Calculated properties

K2SiO3 (space group Cmcm) / r²SCAN+rVV10 / net magnetisation per formula unit: 0.00 μ_B
Ti$_2$In$_2$Ba$_4$O$_{11}$ (space group Fmm2, #42) / HSE06 / net magnetisation per formula unit: 0.00 μ_B
TiW2MnFe5Al3 (space group I-4m2) / r2SCAN / net magnetisation per formula unit: 0.00 μ_B
Sc2B2S (space group P-6m2) / r2SCAN / net magnetisation per formula unit: 0.00 μ_B